First-principles data

[HSE06 hybrid DFT] amorphous LaAlO3, O vacancy, mean over sites (remark: this method missed its lab check; a learned potential made the glass): vertical transition level (+2 → +1) relative to the valence band maximum = 4.99 eV, vertical (Franck–Condon) +2 → +1 transition level below the CBM = 0.27 eV, vertical transition level (+1 → +2) relative to the valence band maximum = 1.93 eV, vertical (Franck–Condon) +1 → +2 transition level below the CBM = 3.34 eV, vertical transition level (+1 → 0) relative to the valence band maximum = 4.88 eV, vertical (Franck–Condon) +1 → 0 transition level below the CBM = 0.39 eV
[HSE06 hybrid DFT] non-crystalline hafnium-silicon-oxygen (16.7 at.% Hf, 16.7 at.% Si and 66.7 at.% O), oxygen vacancy defect, site-to-site average (remark: this method missed its lab check; a learned potential made the glass; only 5 of 12 sites gave a value): vertical transition level (-1 → -2) relative to the valence band maximum = 6.50 eV, vertical (Franck–Condon) -1 → -2 transition level below the CBM = -0.58 eV
[HSE06 hybrid DFT] non-crystalline indium-oxygen (40 at.% In and 60 at.% O), selenium on the oxygen site, site-to-site average (remark: this method missed its lab check; a learned potential made the glass; often inside a band): vertical transition level (+1 → 0) relative to the valence band maximum = 2.55 eV, vertical (Franck–Condon) +1 → 0 transition level below the CBM = -0.43 eV
[HSE06 hybrid DFT] amorphous MgAl2O4, Si on Al's site, mean over sites (remark: this method missed its lab check; a learned potential made the glass; only 2 of 6 sites gave a value): vertical transition level (0 → +1) relative to the valence band maximum = 2.49 eV, vertical (Franck–Condon) 0 → +1 transition level below the CBM = 2.72 eV
[HSE06 hybrid DFT] non-crystalline titanium-oxygen (33.3 at.% Ti and 66.7 at.% O), fluorine in an interstitial position, site-to-site average (remark: this method missed its lab check; a learned potential made the glass; only 3 of 6 sites gave a value): vertical transition level (0 → -1) relative to the valence band maximum = 2.60 eV, vertical (Franck–Condon) 0 → -1 transition level below the CBM = 1.62 eV
[HSE06 hybrid DFT] amorphous Si2N2O, interstitial N, mean over sites (remark: this method missed its lab check in oxides; a learned potential made the glass; only 2 of 6 sites gave a value): vertical transition level (-1 → 0) relative to the valence band maximum = 0.30 eV, vertical (Franck–Condon) -1 → 0 transition level below the CBM = 4.33 eV
[HSE06 hybrid DFT] amorphous HfAl2O5, Ba on Al's site, mean over sites (remark: this method missed its lab check; a learned potential made the glass): vertical transition level (0 → -1) relative to the valence band maximum = 3.02 eV, vertical (Franck–Condon) 0 → -1 transition level below the CBM = 2.71 eV
[HSE06 hybrid DFT] amorphous Sc2O3, electrons trapped by the film itself, mean over sites (remark: this method missed its lab check; a learned potential made the glass; only 1 of 6 sites gave a value): vertical transition level (-1 → -2) relative to the valence band maximum = 5.63 eV, vertical (Franck–Condon) -1 → -2 transition level below the CBM = -0.32 eV
[HSE06 hybrid DFT] amorphous La2Si2O7, interstitial Mg, mean over sites (remark: this method missed its lab check; a learned potential made the glass): vertical transition level (+1 → +2) relative to the valence band maximum = 2.96 eV, vertical (Franck–Condon) +1 → +2 transition level below the CBM = 2.94 eV, vertical transition level (0 → +1) relative to the valence band maximum = 2.54 eV, vertical (Franck–Condon) 0 → +1 transition level below the CBM = 3.23 eV
[HSE06 hybrid DFT] non-crystalline germanium-oxygen (33.3 at.% Ge and 66.7 at.% O), cadmium on the germanium site, site-to-site average (remark: this method missed its lab check; a learned potential made the glass): vertical transition level (-1 → -2) relative to the valence band maximum = 5.00 eV, vertical (Franck–Condon) -1 → -2 transition level below the CBM = 0.22 eV, vertical transition level (-2 → -1) relative to the valence band maximum = 1.81 eV, vertical (Franck–Condon) -2 → -1 transition level below the CBM = 3.41 eV
[HSE06 hybrid DFT] amorphous TeO2, Ni on Te's site, mean over sites (remark: this method missed its lab check; a learned potential made the glass; only 3 of 6 sites gave a value): vertical transition level (-3 → -2) relative to the valence band maximum = 2.08 eV, vertical (Franck–Condon) -3 → -2 transition level below the CBM = 1.86 eV
[HSE06 hybrid DFT] non-crystalline tungsten-oxygen (25 at.% W and 75 at.% O), copper in an interstitial position, site-to-site average (remark: this method missed its lab check; a learned potential made the glass; only 3 of 6 sites gave a value): vertical transition level (+3 → +2) relative to the valence band maximum = 2.18 eV, vertical (Franck–Condon) +3 → +2 transition level below the CBM = 1.59 eV
[HSE06 hybrid DFT] amorphous ZrO2, Li on Zr's site, mean over sites (remark: this method missed its lab check; a learned potential made the glass): vertical transition level (-2 → -3) relative to the valence band maximum = 2.87 eV, vertical (Franck–Condon) -2 → -3 transition level below the CBM = 2.33 eV
[HSE06 hybrid DFT] non-crystalline lanthanum-oxygen (40 at.% La and 60 at.% O), carbon on the oxygen site, site-to-site average (remark: this method missed its lab check; a learned potential made the glass): vertical transition level (0 → +1) relative to the valence band maximum = 2.26 eV, vertical (Franck–Condon) 0 → +1 transition level below the CBM = 2.52 eV, vertical transition level (-1 → 0) relative to the valence band maximum = 1.85 eV, vertical (Franck–Condon) -1 → 0 transition level below the CBM = 2.93 eV, vertical transition level (-1 → -2) relative to the valence band maximum = 4.13 eV, vertical (Franck–Condon) -1 → -2 transition level below the CBM = 0.64 eV
[HSE06 hybrid DFT] non-crystalline zirconium-silicon-oxygen (16.7 at.% Zr, 16.7 at.% Si and 66.7 at.% O), antimony on the silicon site, site-to-site average (remark: this method missed its lab check; a learned potential made the glass): vertical transition level (-1 → 0) relative to the valence band maximum = 0.65 eV, vertical (Franck–Condon) -1 → 0 transition level below the CBM = 4.91 eV
[HSE06 hybrid DFT] non-crystalline tantalum-oxygen (28.6 at.% Ta and 71.4 at.% O), carbon on the tantalum site, site-to-site average (remark: this method missed its lab check; a learned potential made the glass; only 1 of 6 sites gave a value): vertical transition level (-2 → -1) relative to the valence band maximum = 1.38 eV, vertical (Franck–Condon) -2 → -1 transition level below the CBM = 3.46 eV
[HSE06 hybrid DFT] non-crystalline aluminum-silicon-oxygen (25 at.% Al, 12.5 at.% Si and 62.5 at.% O), niobium on the aluminum site, site-to-site average (remark: this method missed its lab check; a learned potential made the glass; HSE06 spreads holes too much in silica; only 3 of 6 sites gave a value; often inside a band): vertical transition level (0 → -1) relative to the valence band maximum = 6.42 eV, vertical (Franck–Condon) 0 → -1 transition level below the CBM = -0.68 eV
[HSE06 hybrid DFT] non-crystalline indium-gallium-zinc-oxygen (14.3 at.% In, 14.3 at.% Ga, 14.3 at.% Zn and 57.1 at.% O), nickel on the gallium site, site-to-site average (remark: this method missed its lab check; a learned potential made the glass): vertical transition level (+1 → 0) relative to the valence band maximum = 1.66 eV, vertical (Franck–Condon) +1 → 0 transition level below the CBM = 1.02 eV, vertical transition level (-1 → 0) relative to the valence band maximum = 0.49 eV, vertical (Franck–Condon) -1 → 0 transition level below the CBM = 2.20 eV
[HSE06 hybrid DFT] non-crystalline zirconium-aluminum-oxygen (18.2 at.% Zr, 18.2 at.% Al and 63.6 at.% O), tin on the aluminum site, site-to-site average (remark: this method missed its lab check; a learned potential made the glass; only 2 of 6 sites gave a value): vertical transition level (+1 → 0) relative to the valence band maximum = 4.69 eV, vertical (Franck–Condon) +1 → 0 transition level below the CBM = 0.33 eV
[HSE06 hybrid DFT] non-crystalline hafnium-oxygen (33.3 at.% Hf and 66.7 at.% O), aluminum in an interstitial position, site-to-site average (remark: this method missed its lab check; a learned potential made the glass; only 1 of 6 sites gave a value): vertical transition level (+2 → +1) relative to the valence band maximum = 4.95 eV, vertical (Franck–Condon) +2 → +1 transition level below the CBM = 0.48 eV
[HSE06 hybrid DFT] non-crystalline aluminum-nitrogen (50 at.% Al and 50 at.% N), sodium in an interstitial position, site-to-site average (remark: this method missed its lab check in oxides; a learned potential made the glass; only 1 of 6 sites gave a value): vertical transition level (0 → +1) relative to the valence band maximum = 0.75 eV, vertical (Franck–Condon) 0 → +1 transition level below the CBM = 2.72 eV